{"formula": "InGa2As3", "sg": "P3m1", "xc": "MACE-MPA-0 (machine-learned potential)", "unit cell volume (Z = 1) [Å³]": 154.4}
{"formula": "Ga1 La4 Mg1", "sg": "P4/mmm, no. 123", "xc": "r2SCAN meta-GGA", "volume of the conventional unit cell [Å³]": 188.7, "number of atoms in the cell": 6, "volume per atom [Å³]": 31.45}
{"formula": "Co2 Ni3 Si10", "sg": "I4/mmm, no. 139", "xc": "GFN1-xTB (tight binding)", "unit cell volume [Å³]": 431.2, "number of formula units Z": 2, "volume per atom [Å³]": 14.37}
{"formula": "ScMnCo2C", "sg": "P4/mmm", "xc": "PET-OMat-S (machine-learned potential)", "conventional cell volume [Å³]": 56.63, "number of atoms in the cell": 5}